Simulation summary

Formula; Symmetry; Case; Method; Result
CaGe₂O₅; Pbam; Ge-on-Ca antisite defect; r2SCAN with HSE06 band edges; "E_ZPL (hole capture, initial charge 0) 2.66 eV; lattice reorganization energy λ (h⁺ capture, initial q = 0) 1.16 eV; average phonon energy ⟨ħω⟩ for hole trapping at a defect of charge 0 54 meV; lower bound to the Huang-Rhys S factor for hole capture at a centre in charge state 0 21.5; classical barrier for nonradiative hole capture in charge state 0 0.49 eV; emission peak energy for radiative hole capture in charge state 0 1.50 eV"
Zn₆Ga; R3̄; -; r2SCAN; "Im ε_inter at ħω = 0.5 eV 88; Im ε_inter at ħω = 0.75 eV 87; Im ε_inter at ħω = 1 eV 78; Im ε_inter at ħω = 1.25 eV 60; Im ε_inter at ħω = 1.5 eV 55; Im ε_inter at ħω = 2 eV 40"
AgScS₂; P3m1; -; HSE06's gap, shifted by Allen-Heine-Cardona theory (r2SCAN) and a learned potential's expansion (of a structure that only it relaxed); 300 K electronic band gap with lattice vibrations treated in r²SCAN 2.42 eV
Ca₃AgSn₃Bi₂; P6̄2m; -; r2SCAN+rVV10; "per-atom electron population of the occupied Bi(6s) states 1.8; centre of gravity of the occupied Bi 6s states with respect to the Fermi energy -11.20 eV; per-atom electron population of the occupied Bi(6p) states 4.1; centre of gravity of the occupied Bi 6p states with respect to the Fermi energy -2.69 eV"